Calculated properties

Task: estimate the rigid-ion Morse (force field) result for SnSr$_{2}$O$_{4}$ [Cmce, no. 64] (-2% biaxial strain parallel to (100)) (remark: doubtful).
Answer: wavenumber of the lowest-lying optical phonon at the Brillouin zone centre (negative if imaginary) 84.24 cm^-1